Calculated properties

According to LDA, hexagonal BiLiSr (P63/mmc, hexagonal) has a mean electron mass of 0.34 m_e.

At the MVS level, Mg2Ti2Ir2InAl (P-4m2) (remark: doubtful) shows a mean electron mass of 1.00 m_e.

According to r2SCAN+rVV10, triclinic C20H25NO4 (P1, triclinic) has a mean electron mass of 5.40 m_e.

At the r2SCAN+rVV10 level, monoclinic I6InTc (C2/m, monoclinic) shows a mean electron mass of 2.50 m_e.

According to HSE06, Ca4N2HCl (R-3m) has a mean electron mass of 0.81 m_e.

According to r2SCAN, monoclinic AlAs5Ga3In3P2 (Cm, monoclinic) has a mean electron mass of 0.06 m_e.

According to r2SCAN+rVV10, rhombohedral As2K4Ni (R-3m, rhombohedral) has a mean electron mass of 2.60 m_e.

At the r2SCAN level, trigonal CsF3K2 (P-3m1, trigonal) shows a mean electron mass of 0.51 m_e.